Sc₂PSbO₈ in Cmmm, No. 65 | PBEsol | unit cell volume: 255.4 Å³ | number of atoms in the cell: 24 | volume per atom: 10.64 Å³
MoGe₃P₅ in P3̄m1, No. 164 | r²SCAN+rVV10 | cell volume V: 358.9 Å³ | number of formula units Z: 2 | volume per atom: 19.94 Å³
Mn₂Pt₅Al in P4/mmm, No. 123 | r2SCAN | unit cell volume: 118.0 Å³ | number of atoms in the cell: 8
La₃Ga₄Ge₂ in C2/m, No. 12 | r2SCAN | unit cell volume: 423.9 Å³ | number of formula units Z: 2
Mg3Sb2 in P-3m1 | LDA | unit cell volume (Z = 1): 124.5 Å³
ZnO in F-43m | PET-OMAD-S (machine-learned potential) | conventional cell volume (Z = 4): 94.34 Å³ | volume per atom: 11.79 Å³
rock-salt lead selenide | LDA | unit-cell volume (Z = 4): 220.2 Å³ | volume per atom: 27.53 Å³
La₅FeRe₃O₁₆ in P1̄, No. 2 | r²SCAN+U | unit cell volume (25 atoms): 325.0 Å³
LiCd₂AlTe₄ in I4̄2m, No. 121 | HSE06 | conventional cell volume: 522.3 Å³ | number of formula units Z: 2
Sn3Ge3S2Se2Te2 in Cm | rev-vdW-DF2 | cell volume (24 atoms): 627.1 Å³
Sr2LiAgIn4Sn2 in Amm2 | HSE06 | cell volume (Z = 2): 541.2 Å³ | volume per atom: 27.06 Å³
PdSe₂ (palladium diselenide) in Pa3̄, No. 205 | PBE | conventional cell volume: 246.2 Å³ | number of atoms in the cell: 12
AsTaO₄ in I4₁/a, No. 88 | HSE06 | unit cell volume: 265.6 Å³ | number of atoms in the cell: 24
HgBe₂Zn₂STe₄ in P1, No. 1 | PBEsol | unit cell volume: 490.9 Å³ | number of atoms in the cell: 20
Ni₅Au in P4/mmm, No. 123 | PET-OMat-S (machine-learned potential) | unit-cell volume: 72.17 Å³ | number of formula units Z: 1 | volume per atom: 12.03 Å³
Ag2CuSn in Pmn21 | PBEsol | unit cell volume: 134.2 Å³ | number of formula units Z: 2